DFT results

We ran r2SCAN on orthorhombic Yb2Ga in Pnma, orthorhombic and found that its formation energy from the elements is -0.48 eV per atom. When SnSbSe2S2 in P-3m1 is calculated with r²SCAN+rVV10, the formation energy from the elements is -0.31 eV per atom. When WOCl4 in I4 is calculated with r²SCAN+D3 (remark: D3 may have made this false), the formation energy from the elements is -1.43 eV per atom. When it is measured, the formation enthalpy is -671 kJ/mol (298 K). When AlAgF6 in R-3 is calculated with SevenNet-l3i5 (machine-learned potential), the formation energy from the elements is -2.25 eV per atom. When rhombohedral Sr2AuN in R-3m, rhombohedral is calculated with r2SCAN, the formation energy from the elements is -0.77 eV per atom. When Ta3N2 in P63/mmc (no spin) is calculated with r2SCAN, the formation energy from the elements is -0.98 eV per atom. We ran r²SCAN+rVV10 on hexagonal Sb5O7I in P-62c, hexagonal and found that its formation energy from the elements is -1.34 eV per atom. When NiAlP in F-43m is calculated with LDA, the formation energy from the elements is -0.58 eV per atom. When In7AlP8 in F-43m is calculated with r²SCAN+rVV10, the formation energy from the elements is -0.39 eV per atom. We ran r²SCAN+rVV10 on Al2Po3 in Imm2 and found that its formation energy from the elements is -0.26 eV per atom. We ran r2SCAN on ullmannite-type IrSbSe and found that its formation energy from the elements is -0.55 eV per atom. When trigonal Cs3RbMn2I8 in P-3m1, trigonal is calculated with r²SCAN+U+rVV10, the formation energy from the elements is -1.32 eV per atom.